Simulation summary

Na2Al2STeSe2 (C2) / r²SCAN / cell volume V: 430.0 Å³ / number of formula units Z: 2
Ba3Au2Bi4 (C2/m) / r²SCAN+rVV10 / cell volume V (18 atoms): 625.0 Å³
CaRuSb2Te6 (P2/m) / r²SCAN / cell volume V (Z = 8): 2574 Å³ / volume per atom: 32.17 Å³
Rb3SO4F (P-43m) / HSE06 / cell volume V: 182.0 Å³ / number of atoms in the cell: 9 / volume per atom: 20.22 Å³
Co2Pt2Ni3 (P-1) / PBEsol / cell volume V (Z = 1): 83.08 Å³
Ni4BiAs3P4 (P1) / PET-OMat-S (machine-learned potential) / cell volume V (Z = 1): 188.8 Å³ / volume per atom: 15.73 Å³
Fe2CoGe (P4/mmm) / PBEsol / cell volume V (Z = 1): 45.23 Å³
SrSiO3 (Pm-3m) / LDA / cell volume V: 47.35 Å³ / number of formula units Z: 1 / volume per atom: 9.470 Å³
Ca7Cu17O24 (Pm) / r²SCAN / cell volume V (48 atoms): 572.2 Å³
Au5Al4 (Immm) / r²SCAN / cell volume V: 296.8 Å³ / number of atoms in the cell: 18 / volume per atom: 16.49 Å³
3R-MoSSe (R3m) / PBE+D3(BJ) / cell volume V (hexagonal axes, 9 atoms): 164.6 Å³
Cu2Au8Sn (Cmmm) / r²SCAN / cell volume V (22 atoms): 384.3 Å³
Li3B2 (R-3m) / r²SCAN+rVV10 / cell volume V (hexagonal axes): 199.7 Å³ / number of atoms in the cell: 15 / volume per atom: 13.31 Å³
Pd5PtSn8 (P2/m) / PBEsol / cell volume V: 291.3 Å³ / number of atoms in the cell: 14
CaMgZn2Bi2N6 (P1) / r²SCAN+D3(BJ)-ATM / cell volume V (12 atoms): 177.6 Å³
ZrSn2PtSe8 (C2) / r²SCAN+rVV10 / cell volume V: 603.2 Å³ / number of formula units Z: 2
Pb4CdS3Se2 (I4/mmm) / rSCAN / cell volume V (20 atoms): 534.3 Å³ / volume per atom: 26.71 Å³
Sc4AsTe3 (I4/mmm) / r²SCAN / cell volume V (16 atoms): 390.6 Å³
Ba8CuSi16 (Pm) / r²SCAN / cell volume V: 720.8 Å³ / number of atoms in the cell: 25
Cs2AuI (P4/mmm) / HSE06 / cell volume V (4 atoms): 184.8 Å³
Y3Ga2Sn2 (Immm) / r²SCAN / cell volume V: 347.5 Å³ / number of atoms in the cell: 14
Ta4InSnC2 (P-6m2) / HSE06 / cell volume V (Z = 1): 124.2 Å³ / volume per atom: 15.52 Å³
BiTeCl (P63mc) / r²SCAN+D3(BJ) / cell volume V (Z = 2): 198.0 Å³ / volume per atom: 33.01 Å³
Sn3ZrS3Se5 (P3m1) / rev-vdW-DF2 / cell volume V: 298.2 Å³ / number of formula units Z: 1